Computed values

formula & space group & functional & minimum nickel–zinc bond distance d_min [Å] & minimum calcium–nickel bond distance d_min [Å] \\
\hline
CaNiZn & P6₃/mmc, No. 194 & r2SCAN & 2.38 & 3.10 \\